First-principles data

DFT-PBEsol run on Cs₂CrOBr₅ [I4mm] finished: ΔHf = -1.42 eV atom⁻¹
r²SCAN+rVV10 run on Ba₂Sr₃As₄ [P2₁/c] finished: 44 component of the elastic stiffness tensor in Voigt notation = 27.9 GPa, 55 component of the elastic stiffness tensor in Voigt notation = 27.5 GPa, 66 component of the elastic stiffness tensor in Voigt notation = 24.5 GPa, 15 component of the elastic stiffness tensor in Voigt notation = 5.8 GPa, 25 component of the elastic stiffness tensor in Voigt notation = 1.7 GPa, 35 component of the elastic stiffness tensor in Voigt notation = 0.3 GPa
DFT-PBEsol run on CoPt₃Al₄ [R3], under an applied pressure of 4.5 GPa finished: average volume per atom = 13.5 Å^3/atom
r²SCAN shifted to the HSE06 gap run on K₄CuNp₃O₁₂ [I4/mmm] finished: long-wavelength limit of the optical refractive index n∞ = 2.10, high-frequency dielectric constant = 4.42, refractive index n (λ = 589 nm) = 2.18, Δn (long-wavelength limit) = 0.118, birefringence (λ = 589 nm) = 0.153, Abbe number Vd = 18
DFT (r2SCAN) run on IrSn2 [Fm-3m], at 600 K finished: third-order force as a percentage of the second-order force for classical thermal displacements = 28, % of heat-carrying phonon scattering from 4ph processes = 15, percent of lattice heat conduction due to interband phonon tunneling = 4
DFT-PBEsol run on BiInS₂ [R3m] finished: Debye temperature ΘD from the average sound velocity = 174.3 K
DFT (r2SCAN) run on Y(CN₂)F [P2₁/m] finished: εs = 10.6
r²SCAN+U+rVV10 shifted to the HSE06 gap run on CsMnPuCl6 [P312] finished: long-wavelength limit of the optical refractive index n∞ = 1.60, high-frequency dielectric constant = 2.56, refractive index n (λ = 589 nm) = 1.62, Δn (long-wavelength limit) = 0.022, birefringence (λ = 589 nm) = 0.024, Abbe number Vd = 52
r²SCAN+U run on NaScVF6 [P42nm] finished: absolute value of eQV_zz/h at the scandium nucleus = 9.71 MHz, highest pure quadrupole resonance frequency of scandium = 1.94 MHz, principal component of the electric field gradient at the vanadium site = 1.00 ×10²¹ V/m², electric field gradient asymmetry η at the vanadium nucleus = 0.39, absolute value of eQV_zz/h at the vanadium nucleus = 1.26 MHz, highest pure quadrupole resonance frequency of vanadium = 0.265 MHz
DFT (r2SCAN) run on iridium(III) sulfate [R3̄] finished: ΔHf = -1.09 eV atom⁻¹
DFT-PBEsol run on In₃Al₂As₄Sb [R3m] finished: wavenumber of the lowest-lying optical phonon at the Brillouin zone centre (negative if imaginary) = 26.98 cm^-1
DD-RSH-CAM run on K2TlAsCl6 [R3] finished: theoretical minimum direct band gap = 4.149 eV